Calculated properties

crystal; space group; method; result
Mo2SiGe3; Amm2, no. 38; GGA-PBEsol; "volume of the unit cell 173.2 Å³; number of formula units Z 2"
C2Si; P3m1; GGA-PBEsol; "volume of the unit cell 53.11 Å³; number of atoms in the cell 6"
Cs3OsN3; P6_3/m, no. 176; r²SCAN+rVV10; "volume of the unit cell 407.8 Å³; number of atoms in the cell 14; volume per atom 29.13 Å³"
HfTi2S6; P-31m, no. 162; rVV10; volume of the unit cell (9 atoms) 185.8 Å³
SrSc2ZrO6; R32, no. 155; r2SCAN meta-GGA; "volume of the unit cell (hexagonal axes, 30 atoms) 380.2 Å³; volume per atom 12.67 Å³"
Sr2V2O7; C2/m, no. 12; r²SCAN+D3(BJ); "volume of the unit cell (22 atoms) 356.9 Å³; volume per atom 16.22 Å³"
HgIn2GeAs4; Pmn2_1, no. 31; r2SCAN meta-GGA; volume of the unit cell (Z = 2) 430.9 Å³
SrBi2O6; P-31m, no. 162; AM05; "volume of the unit cell 145.7 Å³; number of formula units Z 1"
Eu5Ga2B8; P4/mbm; PBE+U; "volume of the unit cell 513.0 Å³; number of atoms in the cell 30"
AuBi; P4/mmm, no. 123; rSCAN; volume of the unit cell (2 atoms) 47.39 Å³
K2UO2Se2; C2/m, no. 12; r2SCAN meta-GGA; "volume of the unit cell 348.6 Å³; number of atoms in the cell 14; volume per atom 24.90 Å³"
KAmSe2; R-3m, no. 166; r²SCAN+rVV10; "volume of the unit cell (hexagonal axes) 358.9 Å³; number of atoms in the cell 12"
Nb5Mo; P-3m1; GGA-PBEsol; "volume of the unit cell 102.5 Å³; number of atoms in the cell 6"
TiO; P-6m2, no. 187; r2SCAN meta-GGA; "volume of the unit cell 19.18 Å³; number of atoms in the cell 2"
Au3Cu2; R-3m, no. 166; r2SCAN meta-GGA; "volume of the unit cell (hexagonal axes, Z = 3) 231.8 Å³; volume per atom 15.45 Å³"
hexagonal ZrO; -; r2SCAN meta-GGA; "volume of the unit cell 77.22 Å³; number of formula units Z 3"
hcp Mg; P6_3/mmc, no. 194; PET-OMat-S (machine-learned potential); volume of the unit cell (2 atoms) 45.35 Å³
YScAlN3; P3m1, no. 156; DFT-LDA; "volume of the unit cell (6 atoms) 66.03 Å³; volume per atom 11.00 Å³"
BaZnSbF; P4/nmm, no. 129; r2SCAN meta-GGA; "volume of the unit cell 193.6 Å³; number of formula units Z 2; volume per atom 24.20 Å³"
NiTe2; R-3m; r2SCAN meta-GGA; "volume of the unit cell (hexagonal axes) 220.6 Å³; number of atoms in the cell 9"
MgCd2Te2S; Cmc21; r²SCAN+rVV10; volume of the unit cell (Z = 4) 727.2 Å³
In2C; P6_3/mmc, no. 194; GGA-PBEsol; "volume of the unit cell 111.5 Å³; number of atoms in the cell 6; volume per atom 18.58 Å³"
Pt2GaSb; Pmn21; GGA-PBEsol; "volume of the unit cell (8 atoms) 141.4 Å³; volume per atom 17.68 Å³"
BaSrZrTiO6; F-43m, no. 216; rigid-ion Morse (force field); volume of the unit cell (40 atoms) 537.5 Å³